Calculated properties

| Crystal | Space group | System | Theory | Remark | Result |
|---|---|---|---|---|---|
| trigonal intermetallic BaMn$_{2}$Bi$_{2}$ | P$\bar{3}$m1 | - | SevenNet-0 (machine-learned potential) | not the ground state | E$_{f}$ -0.1 eV atom⁻¹ |
| orthorhombic gallium chromium telluride (GaCrTe$_{3}$) | Pnma | - | r2SCAN+rVV10 | - | elastic constant C$_{44}$ 13.1 GPa; elastic constant C$_{55}$ 21.6 GPa; elastic constant C$_{66}$ 17.1 GPa |
| trigonal barium bismuth manganese oxide (Ba$_{3}$Bi$_{2}$MnO$_{9}$) | P$\bar{3}$m1 | - | r2SCAN+U | - | Fermi-level density of states 0.072 per eV per atom |
| VCo4Ga5 | P4/mmm | - | r2SCAN | - | magnetic moment 0.0 μB/atom |
| tetragonal strontium lanthanum ruthenium germanide (SrLaRu$_{2}$Ge$_{2}$) | P4mm | - | HSE06 | - | elastic tensor component C$_{33}$ 34.95 GPa; elastic tensor component C$_{44}$ 26.22 GPa; Poisson's ratio from the Hill-averaged bulk and shear moduli 0.209; polycrystalline P-wave velocity 3.786 km s⁻¹; transverse sound velocity v$_{t}$ of the polycrystalline aggregate 2.295 km s⁻¹; Debye temperature derived from elastic moduli 265.8 K |
| Ca11Re4O24 | I41 | - | r2SCAN | - | K/μ 2.10; longitudinal acoustic velocity 5.57 km s⁻¹; shear sound velocity 3.00 km s⁻¹; Debye velocity 3.35 km s⁻¹; Debye temperature (Θ$_{D}$) 428 K; amorphous limit of the lattice thermal conductivity 1.2 W/m·K |
| rhombohedral sodium strontium iridium oxide (NaSr$_{3}$IrO$_{6}$) | R$\bar{3}$c | - | HSE06 | - | largest absolute integrated magnetization in any Ir atomic sphere 0.90 μB; largest absolute integrated magnetization in any O atomic sphere 0.18 μB |
| rhombohedral ordered Ta$_{0.5}$Nb$_{0.5}$VO$_{3}$ | R3 | - | r2SCAN+U | - | max. atomic-sphere spin moment m$_{s}$ 2.01 μB |
| orthorhombic intermetallic Sc$_{2}$IrPdIn$_{4}$ | Amm2 | - | r2SCAN | - | Fermi-level density of states g(E$_{F}$) in the presence of SOC 0.51 per eV per atom |
| monoclinic lutetium tantalum selenide (LuTaSe$_{4}$) | P2/c | uniaxial [010] strain of -2% | HSE06 | - | calculated E$_{g}$ (direct) 1.256 eV; strain-induced change in total energy 1.954 meV/atom; applied uniaxial stress (σ > 0 for tension) -1.297 GPa |
| triclinic K$_{2}$CsB$_{4}$PO$_{10}$ | P$\bar{1}$ | - | r2SCAN | - | d$_{NN}$(B–O) 1.35 angstrom; d$_{NN}$(P–O) 1.51 angstrom; d$_{NN}$(K–O) 2.69 angstrom; d$_{NN}$(Cs–O) 3.04 angstrom |
| LiNdGeO4 | Pbcn | at 300 K | r2SCAN | - | κ$_{L}$ along a 5.3 W/m·K; phonon thermal conductivity along b 4.0 W/m·K; κ$_{ph}$ ∥ c 4.5 W/m·K |
| monoclinic ordered Hf$_{1.5}$Zr$_{0.5}$ZnN | Cm | - | r2SCAN+SOC | doubtful: it includes the strain energy of another functional's geometry | E$_{f}$ -1.1 eV atom⁻¹ |
| rhombohedral BaGeB$_{2}$O$_{6}$ | R$\bar{3}$c | - | r2SCAN+rVV10 | - | magnetic moment 0.0 μB/atom |
| monoclinic lanthanum aluminum oxide (LaAl$_{3}$O$_{6}$) | C2/c | (110) slab, terminated by 2 O over Al | r2SCAN | - | E − E$_{VBM}$ of occupied surface states 0.57 eV; half the trace of the surface stress tensor (tensile positive) 0.2 N/m |
| tetragonal cesium lithium mercury telluride (CsLiHgTe$_{2}$) | I$\bar{4}$m2 | N on the Te site | r2SCAN+rVV10 with HSE06 band edges | - | trap level E$_{t}$ − E$_{v}$ (0/-1) 0.96 eV; trap depth E$_{c}$ − E$_{t}$ (0/-1) 0.54 eV |
| tetragonal barium palladium platinum germanide (Ba$_{2}$PdPt$_{4}$Ge$_{3}$) | P$\bar{4}$m2 | - | r2SCAN | - | interband part of Im ε(ω) at a photon energy of 3 eV 7.9; interband part of Im ε(ω) at a photon energy of 5 eV 6.6 |
| Ca2Mg2Cu | R-3m | - | PBEsol | - | cell volume per atom 25 Å3/atom |
| zinc-blende beryllium oxide | - | ε$_{biax}$ = -1.5% in the (001) plane | PBEsol | - | strain-induced change in total energy 3.803 meV/atom; mean in-plane normal stress in the tension-positive convention -5.728 GPa |
| P-3m1 Ge2Sb2Te5(0001) on Fm-3m GeTe(111) | - | - | r2SCAN+rVV10 with HSE06 band edges | - | barrier height for holes going from Ge$_{2}$Sb$_{2}$Te$_{5}$ to GeTe -0.420 eV; barrier height for electrons going from GeTe to Ge$_{2}$Sb$_{2}$Te$_{5}$ -0.369 eV |
| orthorhombic iron nickel phosphide (FeNi$_{3}$P$_{2}$) | Ibam | - | r2SCAN | - | cell volume per atom 11 Å3/atom |
| tetragonal intermetallic ScTiPd$_{2}$ | P4/mmm | neutral vacancy on the Sc sublattice, calculated in a cell of 32 atoms | r2SCAN | - | D(E) averaged from about 0.4 eV below to about 0.4 eV above E$_{F}$ 0.948 states/eV per atom |
| orthorhombic intermetallic Sc$_{2}$Pt$_{3}$In$_{5}$ | Cmc2$_{1}$ | - | r2SCAN | - | d$_{NN}$(Pt–In) 2.64 angstrom; d$_{NN}$(Sc–Pt) 2.81 angstrom |
| L10 PtNi | - | isolated Ag solute atom | r2SCAN | it replaces Ni; with a chemical potential of -0.16 eV for the replaced atom | solution energy relative to the elemental solute 0.60 eV |
| monoclinic lead cadmium tin chloride (Pb$_{2}$CdSnCl$_{8}$) | P2/m | - | r2SCAN+rVV10 | - | mean energy of the filled tin 5s states measured from the valence band edge -4.50 eV; Sn 5p electron count per atom (filled states) 1.3; Cl 3p electron count per atom (filled states) 5.5; mean energy of the filled chlorine 3p states measured from the valence band edge -2.55 eV |
| orthorhombic intermetallic Pd$_{5}$Pt$_{6}$Au | Immm | - | r2SCAN | - | Fermi-level density of states 1.58 per eV per atom |
| triclinic strontium tetraphosphate | P$\bar{1}$ | - | r2SCAN | - | gravimetric heat capacity at constant volume (298 K) 0.557 J g⁻¹ K⁻¹ |
| Sc2Te3 | P-31c | - | r2SCAN and r2SCAN+rVV10 | - | static dielectric constant 23 |
| monoclinic copper phosphate | P2$_{1}$/c | - | r2SCAN+U | - | average Bader volume of Cu 10.0 Å^3; average Bader volume of P 2.8 Å^3; average Bader volume of O 12.7 Å^3 |
| tetragonal potassium indium tantalum selenide (KIn$_{2}$TaSe$_{4}$) | I$\bar{4}$2m | - | N12 | - | Debye temperature derived from elastic moduli 132.5 K |
| iridium(111) on scheelite-structured lead tungstate (101) | - | - | r2SCAN+rVV10 with HSE06 band edges | - | n-SBH 2.29 eV |
| monoclinic SrGeS$_{3}$ | C2/m | - | r2SCAN+rVV10 | - | E above hull 37 meV/atom; crystal binding energy relative to isolated atoms 4.29 eV atom⁻¹; theoretical density 3.54 g/cc |